Computed values

r2SCAN+rVV10 predicts that C<sub>12</sub>H<sub>24</sub>MnN<sub>10</sub>O<sub>10</sub> (P-1) has a site moments (Mn) of 4.25 μB. PBE0 predicts that As at the N position in Al1 N1 (remark: As_N can rearrange into a lower defect; at or just beyond a band edge in HSE06) has a transition level above valence band (0/-1) of 6.11 eV and a transition level below conduction band (0/-1) of 0.21 eV. HSE predicts that Au1 Na1 Se3 U1 (Cmcm) has a calculated least direct gap of 1.89 eV. r²SCAN predicts that Ca1 F1 Ge1 (R-3m) has a gap slope with pressure of -1.7 meV/GPa, a calculated gap slope with log volume of 0.11 eV, a calculated least direct gap slope with log volume of -5.15 eV and a hydrostatic bulk modulus of 66.8 GPa. SOGGA predicts that Cd2GeSiP4 (I-4) has a volume of 21.3 Å³ per atom. SevenNet-l3i5 (machine-learned potential) predicts that F6 Ho1 K1 Na1 Rb1 (P4<sub>2</sub>/mmc) has a shear modulus (Hill average) of 20.04 GPa, a Young's modulus (Hill average) of 50.04 GPa, a highest zone-centre vibration of the computed cell of 514.0 cm⁻¹, an energy relative to the F-43m order of 53.93 meV/atom, a Poisson's ratio (Hill average) of 0.248 and a longitudinal speed of sound in a polycrystal of 3.904 km/s. r²SCAN gives Ca1 Ho2 S4 (Pnma) a bulk modulus of 69 GPa. r²SCAN predicts that B2 Ho2 Na2 O10 Te1 (P2<sub>1</sub>/c) has an electron effective mass of 0.71 electron masses. r2SCAN shifted to the HSE06 gap gives In1 O6 Y3 (Cmc2<sub>1</sub>) a refractive index at long wavelengths of 1.97, an electronic permittivity of 3.87, a refractive index at 589 nm of 2.01, a birefringence at long wavelengths of 0.075, a birefringence at 589 nm of 0.083 and a Abbe number of 33. r2SCAN+U gives Cl3 K1 Mn1 (P4/mbm) a bulk modulus of 34 GPa. GGA-PBEsol predicts that Cr1 Cu2 Ge1 Se4 (I-42m) (ε<sub>biax</sub> = -3% in the (001) plane) has a magnetic moment of 0.42 μB per atom. r²SCAN gives Ge2 Rh5 Y2 Zn1 (P4/mbm) an electrons per atom (filled shells, Y 4d) of 2.0, a band centre from the Fermi level (filled shells, Y 4d) of -3.11 eV, an electrons per atom (filled shells, Rh 4d) of 8.4, a band centre from the Fermi level (filled shells, Rh 4d) of -2.69 eV, an electrons per atom (filled shells, Zn 3d) of 10 and a band centre from the Fermi level (filled shells, Zn 3d) of -6.96 eV. HSE gives Ni2 Pd1 Pt1 (P4/mmm) a bulk modulus of 174 GPa. HSE gives Br6 Ge1 Na2 Sr1 (R3) a calculated band gap of 4.50 eV. r²SCAN gives La4AlGe3 (Pmm2) a field gradient Vzz (Al) of 1.57 ×10²¹ V/m², a field gradient's asymmetry (Al) of 0.66, a quadrupole coupling size (Al) of 5.57 MHz and a highest NQR line (Al) of 1.56 MHz. r2SCAN+rVV10 gives Br6 Cd1 La1 Tl1 (P-31c) an energy above hull of 83 meV/atom, a cohesive energy of 3.38 eV/atom, a density of 4.78 g/cm³ and a formation energy with spin-orbit coupling of -1.491 eV/atom. r²SCAN predicts that Cl3 N1 Nd2 (Pbcn) has an electron Frohlich coupling of 3.23, an electron polaron binding of 119 meV, an electron polaron mass of 1.9 m_e and a mean longitudinal polar phonon of 35 meV. r²SCAN predicts that LuAgMgTe3 (R3m) has a volume of 29.7 Å³ per atom. r2SCAN+rVV10 gives C<sub>12</sub>H<sub>16</sub>N<sub>2</sub>O<sub>2</sub>S (P-1) a calculated least direct gap of 3.92 eV. r²SCAN predicts that Hf2 N2 O1 (P1) has an elastic constant (C44) of 111 GPa, an elastic constant (C55) of 107 GPa, an elastic constant (C66) of 106 GPa, an elastic constant (C14) of -1.6 GPa, an elastic constant (C15) of -0.9 GPa and an elastic constant (C16) of -1.8 GPa. r²SCAN predicts that Cs1 Mn1 O8 Se2 (C2/m) has an energy above hull of 30 meV/atom, a cohesive energy of 3.87 eV/atom and a density of 3.83 g/cm³. HSE gives Al1 Co2 Ga2 (P-3m1) a density of states within about 0.2 eV of the Fermi level of 0.552 states/eV per atom, a shear modulus (Hill average) of 74.15 GPa, a Young's modulus (Hill average) of 192.2 GPa, an elastic constant C11 of 260.4 GPa, an elastic constant C12 of 113.0 GPa and an elastic constant C13 of 82.91 GPa. r²SCAN predicts that CaY2Si2S8 (Cc) has an isochoric specific heat at 298 K of 0.531 J/(g K). GGA-PBEsol predicts that S2 Sc1 Tl1 (P6<sub>3</sub>/mmc) (remark: without LO-TO splitting) has a highest zone-center phonon of 360 cm⁻¹.